Calculated properties

compound; symmetry; theory; remark; result
V12WN3; P-1; r2SCAN; -; volume 12.0 Å³/atom
non-crystalline 90.5Ga2O3-9.5ZnO (mol%); -; r2SCAN+rVV10; a learned potential made the glass; "electronic dielectric constant 3.62; static dielectric constant 12.6"
La-Cu-Bi compound La3Cu3Bi4; #220; HSE06; -; calculated band gap 0.53 eV
Y3ScC2 (yttrium scandium carbide); #12; r2SCAN+rVV10; metallic, and in good metals electrons carry most of the heat; "bulk over shear modulus 1.99; longitudinal sound speed 5.15 km/s; transverse sound speed 2.83 km/s; mean sound speed 3.15 km/s; Debye temperature 336 K; minimum lattice thermal conductivity 0.77 W/(m K)"